Simulation summary

- AlMn₂O₇Sr₂Y (space group Ima2): r2SCAN meta-GGA antiferromagnetic-to-paramagnetic transition temperature 210 K, molecular-field ordering temperature 395 K, Weiss temperature -493 K, bandwidth of spin-wave excitations 41 meV, max. magnon speed 15 km s⁻¹, magnon velocity (minimum) 5.8 km s⁻¹
- nickel aluminum boride Ni₂₀AlB₁₄ (space group Fm-3m): r2SCAN meta-GGA unscreened Drude ħω_p 2.38 eV, Q_LSP (−ε′/ε″) at 633 nm 0.26, total solar absorptance of an opaque surface 40 %, T_vis of a 10 nm film 30 %, mean interband ε″ (800–2500 nm) 47
- magnesium aluminum selenide MgAl₂Se₄ (space group Cmmm): r2SCAN+rVV10 formation enthalpy -1.11 eV/atom
- Ag₄Au₄In₃ intermetallic (space group Immm): r2SCAN meta-GGA reflectivity at 450 nm 70 %, reflectivity at 550 nm 77 %, reflectivity at 633 nm 85 %, reflectivity at 650 nm 86 %